Simulation summary

Q: What does MACE-MPA-0 (machine-learned potential) give for KF [#225]?
A: The unit-cell volume (Z = 4) is 159.5 Å³ and the volume per atom is 19.94 Å³.

Task: estimate the r²SCAN+rVV10 result for TaC2O4 [C2/m].
Answer: unit-cell volume 412.7 Å³ and number of atoms in the cell 28

Q: What does TM give for gamma-TiCu [P4/nmm]?
A: The unit-cell volume is 55.82 Å³ and the number of formula units Z is 2.

Task: estimate the r²SCAN result for ScPd2Zn3 [#99].
Answer: unit-cell volume 92.18 Å³ and number of atoms in the cell 6

Task: estimate the r²SCAN+U result for Li2CoO2 [#142].
Answer: unit-cell volume (Z = 32) 1558 Å³

Q: What does r²SCAN give for BaCa2Zn2Ga2 [R-3m]?
A: The unit-cell volume (hexagonal axes, 21 atoms) is 563.2 Å³.

Q: What does HSE06 give for Fr2RbBiF6 [#225]?
A: The unit-cell volume is 984.3 Å³ and the number of atoms in the cell is 40.

Task: estimate the r²SCAN+rVV10 result for LiAgCrO4 [#146].
Answer: unit-cell volume (hexagonal axes, Z = 18) 1772 Å³ and volume per atom 14.06 Å³